{"formula": "Sr2YOsO6", "sg": "P21/c", "case": "at 600 K", "xc": "r²SCAN", "lattice thermal conductivity [W m-1 K-1]": 1.9, "κ_lat without phonon-isotope scattering [W m-1 K-1]": 1.9, "κL at 100 nm grain size [W m-1 K-1]": 1.7, "lattice thermal diffusivity [mm²/s]": 0.68, "CV/V [MJ/(m³ K)]": 2.83, "anharmonic linewidth/frequency (heat-capacity-weighted, %)": 5.5}
{"formula": "Ge2S3", "sg": "Pnma, orthorhombic", "case": "300 K", "xc": "r²SCAN+rVV10", "lattice thermal conductivity along the a axis [W m-1 K-1]": 1.1, "κL along b [W m-1 K-1]": 7.8, "lattice thermal conductivity κl in the c direction [W m-1 K-1]": 0.86}
{"formula": "Dy2Cu(SO4)2(TeO3)2", "sg": "P-1, triclinic", "case": "300 K", "xc": "r²SCAN", "lattice thermal conductivity along the a axis [W m-1 K-1]": 2.7, "κL along b [W m-1 K-1]": 1.9, "lattice thermal conductivity κl in the c direction [W m-1 K-1]": 2.1}
{"formula": "NiTi2O5 (nickel titanium oxide)", "sg": "Cmcm, orthorhombic", "case": "300 K", "xc": "r²SCAN+U", "lattice thermal conductivity [W m-1 K-1]": 8.9, "κ_lat without phonon-isotope scattering [W m-1 K-1]": 9.0, "κL at 100 nm grain size [W m-1 K-1]": 5.2, "lattice thermal diffusivity [mm²/s]": 3.3, "CV/V [MJ/(m³ K)]": 2.74, "anharmonic linewidth/frequency (heat-capacity-weighted, %)": 3.0}